MgZr2N in R3m, neutral O at an interstitial site (O_i), 28-atom simulation cell | MGGAC | DOS within ~0.4 eV of E_F 0.498 states/eV per atom
Pt2Rh2CuAl3 in Pmmm, 3/3 SL | r2SCAN | DOS within ~0.4 eV of E_F 0.292 states/eV per atom
YZrN2 in P4/mmm | HSEsol | DOS within ~0.4 eV of E_F 0.203 states/eV per atom
TaMoS3Se in Pmc2_1 | HSE06 | DOS within ~0.4 eV of E_F 0.280 states/eV per atom
Fe3Co2Pt3Ni4 in Pm, neutral vacant Pt site (Va_Pt) (next to 3 Co, 4 Fe, 1 Ni and 4 Pt), 24-atom simulation cell | TM | DOS within ~0.4 eV of E_F 0.750 states/eV per atom | spin polarization near the Fermi level -50.99 % | net magnetic moment of the simulation cell (spin only) 31.94 μ_B | maximum atom-resolved spin moment 3.013 μ_B
SmZn2Al2 in I4/mmm, neutral Al-on-Sm antisite, 25-atom host supercell | HSE06 (remark: not the ground state) | DOS within ~0.4 eV of E_F 0.472 states/eV per atom | spin polarization near the Fermi level 34.28 % | net magnetic moment of the simulation cell (spin only) 22.93 μ_B | maximum atom-resolved spin moment 5.613 μ_B
Ti3Sb in I4/mcm | HSE03 | DOS within ~0.4 eV of E_F 0.804 states/eV per atom
W5S6 in P-31c | PBEsol | DOS within ~0.4 eV of E_F 0.548 states/eV per atom
La2Au3Zn4Ga in P-4m2, Zn-site In (In_Zn) (site 1 of 3), on 1 of 16 sublattice sites | HSE06 | DOS within ~0.4 eV of E_F 0.507 states/eV per atom
Sc6Sb2As3Te in C2/m, neutral vacant Sc site (Va_Sc) (next to 3 As and 3 Sb), 36-atom simulation cell | r2SCAN | DOS within ~0.4 eV of E_F 0.236 states/eV per atom
Mo2ReSnS8 in Amm2 | HSE06+D3(BJ) | DOS within ~0.4 eV of E_F 0.205 states/eV per atom
Nb2NiRu in P4/mmm, 1/1 SL | SG4 | DOS within ~0.4 eV of E_F 0.933 states/eV per atom
Zr5NbC5 in C2/m, [001] axis strained uniaxially by -0.75% | PBEsol | DOS within ~0.4 eV of E_F 0.333 states/eV per atom | strain energy E_s 0.856 meV/atom | σ (uniaxial, tension positive) -2.724 GPa
Pd18Tl2In25 in R3m, distant pair | r²SCAN+SOC | DOS within ~0.4 eV of E_F 0.260 states/eV per atom
PbSiGe16C2 in Pm | PBEsol | DOS within ~0.4 eV of E_F 0.159 states/eV per atom | E_mix (ref. SiGe8C and PbGe8C, both R3m) 0.032 meV/atom
CdSn3Te4 in P4/mmm | HSE06 | DOS within ~0.4 eV of E_F 0.152 states/eV per atom
Zr4Mo4Al3Ga in Amm2 | r2SCAN | DOS within ~0.4 eV of E_F 0.503 states/eV per atom | Voigt–Reuss–Hill shear modulus 51.69 GPa | polycrystalline Young's modulus (Hill) 139.3 GPa | polycrystalline Poisson's ratio ν (Hill average) 0.347 | v_L (polycrystal) 5.667 km s⁻¹ | transverse elastic wave velocity in the polycrystal 2.742 km s⁻¹
AsP in P2_1/m, As-site Si (Si_As), on 1 of 16 sublattice sites | HSE06+D3(BJ) | DOS within ~0.4 eV of E_F 0.075 states/eV per atom
Zr10Si7 in P-31m | rev-vdW-DF2 | DOS within ~0.4 eV of E_F 0.614 states/eV per atom
ReGa3 in P42/mnm | PBEsol | DOS within ~0.4 eV of E_F 0.500 states/eV per atom
W4Cr9 in R-3m | HSE06 | DOS within ~0.4 eV of E_F 0.686 states/eV per atom
CoNiCu3Al5 in P4mm, Al-site Ga (Ga_Al) (site 5 of 5), on 1 of 20 sublattice sites | r2SCAN | DOS within ~0.4 eV of E_F 0.201 states/eV per atom | spin polarization near the Fermi level 8.57 % | net magnetic moment of the simulation cell (spin only) 2.849 μ_B | maximum atom-resolved spin moment 0.864 μ_B
Ta3TiVC5 in R3m, Ta-site Hf (Hf_Ta) (site 3 of 3), on 1 of 12 sublattice sites | HSE06 (remark: doubtful: the cells may differ in a second way, such as a distortion that only some of them made, so their differences needn't come from the stated change) | DOS within ~0.4 eV of E_F 0.234 states/eV per atom
Mg4Rh2Ag3 in P-3m1, neutral vacant Rh site (Va_Rh), 36-atom simulation cell | PBEsol | DOS within ~0.4 eV of E_F 0.337 states/eV per atom